DFT results

When the orthorhombic strontium dibromide(100) surface in Pnma (Br termination above Br and Sr) is calculated with r2SCAN+rVV10, the mean in-plane tensile surface stress is 0.3 N/m. When the orthorhombic Ca3InN3(010) surface in Cmcm (In termination above Ca2N3) is calculated with r²SCAN, the mean in-plane tensile surface stress is 0.6 N/m.